Calculated properties

formula & space group & case & theory & remark & magnetic moment [μB/atom] \\
\hline
Mn-Ir-Co-Sn compound MnIrCoSn & #216 & - & TPSS & - & 1.25 \\
C$_{24}$H$_{38}$N$_{4}$NiO$_{4}$P$_{2}$S$_{4}$ & #2 & - & r2SCAN+rVV10 & - & 0.03 \\
Mn$_{2}$CoS$_{2}$O$_{4}$ & #8 & uniaxially strained by +0.8% along [010] & HISS & doubtful: the k-mesh, or the interpolation on it, may be too coarse & 0.70 \\
PbNpO$_{2}$(TeO$_{3}$)$_{2}$ & #12 & - & r2SCAN+rVV10 & - & 0.00 \\
Co$_{2}$Te$_{2}$ClBr & #25 & two-dimensional (2D) nanosheet, 1L nanosheet & PBEsol+SOC & - & 0.00 \\
CaMn$_{2}$P$_{2}$ (calcium manganese phosphide) & #139 & -0.5% (001) biaxial strain & DFT-PBEsol & - & 0.43 \\
Be(NO$_{3}$)F & #146 & - & r2SCAN+rVV10 & - & 0.00 \\
Ni$_{2}$Au$_{2}$Se$_{5}$ (nickel gold selenide) & #11 & - & r2SCAN+rVV10 & the magnetic order is undecided & 0.04 \\
FFeMoO$_4$ & No. 129 & - & r2SCAN+U & - & 0.00 \\
V-Cu-Cd compound VCuCd$_{2}$ & #123 & - & DFT (LDA) & - & 0.00 \\
Ti-Nb-Ir compound Ti$_{2}$NbIr & #40 & - & DFT-r2SCAN & - & 0.00 \\
Ag$_{3}$FeBr$_{6}$ (silver iron bromide) & #4 & - & r2SCAN+U+rVV10 & - & 0.00 \\
YFe$_{5}$B$_{2}$ (yttrium iron boride) & #71 & - & DFT-r2SCAN & - & 1.33 \\
Gd$_{2}$SiO$_{5}$ (gadolinium orthosilicate) & #15 & - & DFT-r2SCAN & - & 0.00 \\
Mn$_{3}$NbO$_{8}$ (manganese niobium oxide) & #3 & - & DFT-HSE06 & the magnetic order is undecided & 0.17 \\
orthorhombic perovskite NaCoF$_{3}$(100) surface & - & 11.2 Å thick film & HSEsol & not the ground state & 0.60 \\
MgMnO3 & Cmcm & - & B3LYP & not the ground state & 0.60 \\
AgCrP$_{2}$O$_{7}$ & #14 & - & r2SCAN+U & - & 0.00 \\
KNpCl$_{5}$ (potassium neptunium chloride) & #15 & - & r2SCAN+U & - & 0.00 \\
CoIn$_{2}$Te$_{4}$ (cobalt indium telluride) & #164 & - & r2SCAN+rVV10 & the magnetic order is undecided & 0.14 \\
Pd$_{2}$Si (dipalladium silicide) & #189 & - & RPBE & - & 0.00 \\
double perovskite Ba$_{2}$MgOsO$_{6}$ & - & - & DFT-r2SCAN & - & 0.20 \\
MnZnSn$_{2}$O$_{6}$ (manganese zinc tin oxide) & #146 & - & PBEsol+SOC & - & 0.50 \\
CsScGeSe$_{4}$ & #82 & - & r2SCAN+rVV10 & - & 0.00 \\